Simulation summary

Q: What does r2SCAN+rVV10 with HSE06 band edges give for a bismuth antisite on the antimony site in BiSb3Te6 (R-3m, #166) (in the growth that favours it most)?
A: The formation energy with the Fermi level at midgap is 0.00 eV.

Task: estimate the r2SCAN+rVV10 with HSE06 band edges result for Si on Ga's site in Sc3GaTe6 (Cmc21) (in the growth that favours it most).
Answer: formation energy with the Fermi level at midgap 0.61 eV

Task: estimate the r2SCAN with HSE06 band edges result for Si on Ga's site in BaInGaF6 (P3m1) (in the growth that favours it most).
Answer: formation energy with the Fermi level at midgap 1.11 eV

Task: estimate the r2SCAN+rVV10 with HSE06 band edges result for a hydrogen interstitial defect in AsCd2Cl2 (P21/c, #14) (in the growth that favours it most).
Answer: formation energy with the Fermi level at midgap 1.49 eV

Q: What does r2SCAN with HSE06 band edges give for a nitrogen atom occupying a sulfur lattice site in barium copper tin sulfide (BaCu2SnS4) (P3121, #152) (site 6c at 0.11 0.77 0.5, in the growth that favours it most)?
A: The formation energy with the Fermi level at midgap is 2.99 eV.

Q: What does r2SCAN with HSE06 band edges give for a neodymium atom occupying a magnesium lattice site in inverse spinel magnesium orthostannate (Imma, #74) (site 4e at 0 0.25 0.64, in the growth that favours it most)?
A: The formation energy with the Fermi level at midgap is 0.51 eV.

Q: What does r2SCAN with HSE06 band edges give for a hydrogen interstitial defect in CdCu2SSe3Sn (Cm, #8) (in the growth that favours it most)?
A: The formation energy with the Fermi level at midgap is 1.26 eV.

Q: What does r2SCAN with HSE06 band edges give for a hydrogen interstitial defect in Ag2MgS4Si (I-4, #82) (in the growth that favours it most)?
A: The formation energy with the Fermi level at midgap is 1.69 eV.

Task: estimate the r2SCAN with HSE06 band edges result for a nitrogen atom occupying an oxygen lattice site in double perovskite Ba2InO6Sb (in the growth that favours it most).
Answer: formation energy with the Fermi level at midgap 3.08 eV

Q: What does r2SCAN+rVV10 with HSE06 band edges give for a neodymium atom occupying a strontium lattice site in S5SeSr6 (C2/m, #12) (site 4i at 0.25 0 0.75, in the growth that favours it most) (remark: further charges may be stable)?
A: The formation energy with the Fermi level at midgap is -0.91 eV.

Task: estimate the r2SCAN+rVV10 with HSE06 band edges result for a bromine atom occupying a selenium lattice site in Rb2Se2 (P-62m, #189) (site 4h at 1/3 2/3 0.2, in the growth that favours it most) (remark: further charges may be stable).
Answer: formation energy with the Fermi level at midgap 0.51 eV

Q: What does r2SCAN with HSE06 band edges give for an erbium atom occupying an aluminum lattice site in Al2CS (P-4m2, #115) (in the growth that favours it most)?
A: The formation energy with the Fermi level at midgap is 2.61 eV.